compound, symmetry, theory, permittivity at 633 nm (ε1), permittivity at 633 nm (ε2)
Ti6GeC3, P21/m, r2SCAN, 2.2, 16
intermetallic Au4Ga2Sn5, C2/m, r2SCAN, -28, 20
intermetallic ZrWIr6, P-6m2, r2SCAN, 13, 34
barium yttrium manganese oxide BaYMn2O5, P4/nmm, r2SCAN+U, 3.7, 0.57